DFT results

* MgTiSb2O8 [Cmm2], temperature: 300, grain: 20: Boltzmann equation in PET-MAD, on a structure that the potential relaxed and DFT didn't relative weight of the Wigner coherence term in κ_lat at 300 K (BTE with an ML interatomic potential) 1.69 %, four-phonon scattering fraction for heat-carrying phonons at 300 K (BTE, MLIP) 2.9 %, phonon mean free path at 50% cumulative lattice thermal conductivity at 300 K (BTE, machine-learning potential) 71.0 nm, BTE-calculated a-axis lattice thermal conductivity κL at T = 300 K using a machine learning potential (MLP) 14.37 W/(m K), κph,b (300 K, MLIP + BTE) 22.65 W/(m K), c-axis phonon thermal conductivity κph at T = 300 K (Boltzmann transport equation, MLFF) 20.76 W/(m K)